Simulation summary

Calculations on Cd(N3)2 (R-3m) with DFT (r2SCAN) yield a volume of the conventional unit cell (hexagonal axes) of 295.3 Å³, a number of formula units Z of 3 and a volume per atom of 14.06 Å³. Calculations on hP6-tungsten diboride with DFT (r2SCAN) yield a unit cell volume (6 atoms) of 57.18 Å³. Calculations on In3GaAs4 (P-43m) with revPBE+D3 yield a unit cell volume of 223.3 Å³ and a number of formula units Z of 1. With r2SCAN+U+rVV10, we obtain for TiVI6 (P4_2/m) a unit cell volume (Z = 2) of 591.2 Å³. With r2SCAN+rVV10, we obtain for Rb4CuCl5 (C2/m) a volume of the unit cell of 685.8 Å³ and a number of atoms in the cell of 20. With DFT-PBE, we obtain for GeC (R-3m) a unit cell volume (hexagonal axes) of 151.5 Å³, a number of formula units Z of 6 and a volume per atom of 12.62 Å³. Calculations on In2GeS (R-3m) with DFT-PBEsol yield a cell volume V (hexagonal axes) of 264.7 Å³ and a number of formula units Z of 3. With DFT (r2SCAN), we obtain for Nb3Ni (Pm-3n) a cell volume V (Z = 2) of 130.3 Å³. With PET-MAD-S 1.6 (machine-learned potential), we obtain for rock-salt LaAs (Fm-3m) a unit cell volume of 232.8 Å³, a number of atoms in the cell of 8 and a volume per atom of 29.11 Å³. With r2SCAN+rVV10, we obtain for Hg3Ta2O2F8 (P1) a unit cell volume (Z = 1) of 243.6 Å³. With DFT-PBEsol, we obtain for cubic GaMo4S8 a volume of the unit cell (52 atoms) of 902.7 Å³ and a volume per atom of 17.36 Å³. Calculations on AuInS2 (R-3m) with DFT (r2SCAN) yield a unit cell volume (hexagonal axes) of 286.2 Å³ and a number of formula units Z of 3. With PET-OMat-S (machine-learned potential), we obtain for CoNiAl2 (P2_1) a cell volume of 97.52 Å³, a number of atoms in the cell of 8 and a volume per atom of 12.19 Å³. Calculations on BiSbOS2 (P4/nmm) with r2SCAN+D4 yield a volume of the unit cell (Z = 2) of 208.3 Å³ and a volume per atom of 20.83 Å³. With DFT (r2SCAN), we obtain for Rh2VIn (Fm-3m) a volume of the unit cell of 244.8 Å³ and a number of atoms in the cell of 16. Calculations on ordered Cd0.75Hg0.25Se (Pmc2_1) with hybrid DFT (HSE06) yield a unit-cell volume (16 atoms) of 466.1 Å³. With DFT (r2SCAN), we obtain for TiAuAl2 (P4/mmm) a unit cell volume of 64.28 Å³ and a number of atoms in the cell of 4. With rev-vdW-DF2, we obtain for LiPaN2 (R-3m) a volume of the unit cell (hexagonal axes) of 301.0 Å³, a number of atoms in the cell of 24 and a volume per atom of 12.54 Å³. With DFT (r2SCAN), we obtain for Ga11Ti2V11O48 (P1) a unit cell volume of 702.7 Å³ and a number of atoms in the cell of 72. Calculations on TiTaAlN (P-6m2) with DFT-PBEsol yield a unit cell volume of 106.2 Å³ and a number of atoms in the cell of 8. Calculations on Li2GaRhO4 (P2/m) with hybrid DFT (HSE06) yield a unit cell volume of 72.48 Å³ and a number of atoms in the cell of 8. With r2SCAN+rVV10, we obtain for rock-salt barium polonide a volume of the conventional unit cell of 365.2 Å³ and a number of atoms in the cell of 8. With DFT (r2SCAN), we obtain for strontium magnesium tantalate (P-3m1) a volume of the unit cell (15 atoms) of 192.6 Å³ and a volume per atom of 12.84 Å³. With hybrid DFT (HSE06), we obtain for Zr2Sn (I4/mmm) a unit-cell volume (6 atoms) of 133.7 Å³. With AM05, we obtain for B2 YAu (Pm-3m) a volume of the conventional unit cell of 44.55 Å³ and a number of atoms in the cell of 2. With DFT-PBEsol, we obtain for layered lithium niobite a unit cell volume (8 atoms) of 75.22 Å³. With revPBE+D3(BJ), we obtain for rutile tin(IV) oxide (P4_2/mnm) a unit cell volume of 74.87 Å³, a number of atoms in the cell of 6 and a volume per atom of 12.48 Å³. With hybrid DFT (HSE06), we obtain for BaAuCu2 (R-3m) a volume of the unit cell (hexagonal axes, Z = 3) of 285.8 Å³ and a volume per atom of 23.81 Å³. With DFT (r2SCAN), we obtain for manganochromite (manganese(II) chromite) a volume of the conventional unit cell (56 atoms) of 596.4 Å³ and a volume per atom of 10.65 Å³. With r2SCAN+rVV10, we obtain for Bi5Se8 (F-43m) a volume of the conventional unit cell (52 atoms) of 1718 Å³. Calculations on ZrVHg (I4mm) with DFT-PBEsol yield a unit-cell volume (6 atoms) of 109.6 Å³. Calculations on Gd2S3 (Pnma) with r2SCAN+rVV10 yield a conventional cell volume of 439.0 Å³ and a number of atoms in the cell of 20.